formula & symmetry & case & functional & magnetization M [μB per atom] \\
\hline
TiIrSi & Pnma, #62 & - & r2SCAN meta-GGA & 0.00 \\
Ni2Cu4Al & R3m & -2.4% biaxial strain in the (0001) plane, other dimensions held & DFT (PBEsol) & 0.04 \\
Sc2GaB2 & Cmmm & - & r2SCAN meta-GGA & 0.00 \\
MnIr$_3$Al$_2$ & P$\bar{3}$m1, #164 & at 5 gigapascals & PBEsol+SOC & 0.67 \\